We ran r²SCAN on ZnV3O8 (space group P1) and found that its energy above the convex hull is 57 meV/atom, its crystal binding energy relative to isolated atoms is 5.54 eV atom⁻¹ and its D_calc is 4.18 g/cm³. When AuAl3As2Se2 (space group P-4m2, tetragonal) is calculated with r²SCAN (remark: without LO-TO splitting), the maximum zone-center phonon frequency (no LO-TO splitting) is 396 cm-1. When Rb3Ac(AsO4)2 (space group P-3m1, trigonal) is calculated with r2SCAN shifted to the HSE06 gap, the n_o(589 nm) is 1.67 and the n (E ∥ c, λ = 589 nm) is 1.69. We ran r²SCAN on Nb4Mo3Ir (space group Pmmm) and found that its Drude plasma energy ħΩ_p is 5.26 eV, its RMS Fermi velocity is 5.20 ×10⁵ m/s, its product of resistivity and mean free path is 10.4 ×10⁻¹⁶ Ω m², its ω_p,min is 4.94 eV, its largest intraband plasma frequency is 5.51 eV and its resistivity × MFP along the best axis is 9.65 ×10⁻¹⁶ Ω m². When Yb4Bi2O (space group I4/mmm, tetragonal) is calculated with vdW-DF2 (remark: 4f levels left out), the harmonic average of the effective mass of holes over crystal directions is 0.112 m₀, the Voigt–Reuss–Hill shear modulus is 31.26 GPa, the Hill-averaged Young's modulus is 76.39 GPa, the stiffness matrix element C11 is 96.58 GPa and the stiffness matrix element C12 is 20.32 GPa. We ran r2SCAN+rVV10 on Ag5UCl12 (space group P-1, triclinic) and found that its E_f is -1.08 eV atom⁻¹. When Th(SeO3)2 (space group P21/c, monoclinic) is calculated with HSE, the calculated smallest valence-to-conduction band separation at the same k-point is 5.67 eV, the calculated band gap with SOC is 5.53 eV and the calculated direct band gap with SOC is 5.64 eV. We ran MACE-MPA-0 (machine-learned potential) on Ni2In3 (space group P-3m1, trigonal) (+1.6% [11-20] uniaxial strain, lateral dimensions fixed) (remark: without LO-TO splitting) and found that its maximum zone-center phonon frequency (no LO-TO splitting) is 189 cm-1. When ordered Cd0.5Hg0.5Se (space group P4/mmm, tetragonal) is calculated with r²SCAN, the lowest Γ-point phonon frequency excluding acoustic modes (imaginary reported as negative) is 40.84 cm-1. When tetragonal ZnSnP2(100)/chalcopyrite MgGeP2(001) is calculated with HSE (remark: not checked against measurements), the valence band offset of ZnSnP2 with respect to MgGeP2 is 0.32 eV and the conduction band offset of ZnSnP2 with respect to MgGeP2 is -0.04 eV. When SrCa2Ir (space group Cmcm, orthorhombic) is calculated with r²SCAN, the hyperbolic bandwidth is 0.00 eV and the average imaginary part of the interband relative permittivity (800–2500 nm) is 22. When Rb2HgZr3O8 (space group R3m) is calculated with r²SCAN, the E_f is -2.74 eV atom⁻¹. We ran rVV10 on GaGeS (space group C2/m, monoclinic) and found that its highest Gamma-point phonon wavenumber of the calculated cell is 301.9 cm-1. We ran DD-RSH-CAM on O vacancy in Bi2O2(SeO4) (space group Ccce) (site 16i at 0.16 0.18 0.41) (remark: further charges may be stable) and found that its E(0/2+) - E_VBM is 1.89 eV and its E_CBM - E(0/2+) is 2.45 eV. We ran r2SCAN+rVV10 on CdSnS2 (space group Amm2) (on the lattice of PbSnS2) and found that its lowest Γ-point phonon frequency excluding acoustic modes (imaginary reported as negative) is -108.0 cm-1. We ran GW (G₀W₀@r2SCAN) on GaGeSe (space group R-3m) and found that its calculated smallest valence-to-conduction band separation at the same k-point is 1.16 eV, its VBM quasiparticle weight Z is 0.77, its quasiparticle renormalization factor Z at the CBM is 0.79, its calculated band gap with SOC is 1.13 eV and its calculated direct band gap with SOC is 1.13 eV.